Computed values

shandite-type Ni3Sn2S2 [R-3m], +1.5% biaxial strain in the (0001) plane, other dimensions held by DFT-PBEsol → near-Fermi-level density of states (DOS, window half-width ≈ 0.2 eV) 0.505 states/eV per atom, strain energy Es 3.849 meV/atom, direction-averaged in-plane stress σip (positive for tension) 2.489 GPa
HfWVC3 [No. 156] by PET-OMAD-S (machine-learned potential) → bulk modulus 289 GPa